First-principles data

When holes in Zn₂Si₂SbAs₃ (space group No. 5) is calculated with HSE06+SOC, the highest power factor over relaxation time (300 K) is 7.3 ×10¹⁰ W/(m K² s), the highest power factor over relaxation time (600 K) is 28 ×10¹⁰ W/(m K² s) and the highest power factor over relaxation time (900 K) is 57 ×10¹⁰ W/(m K² s).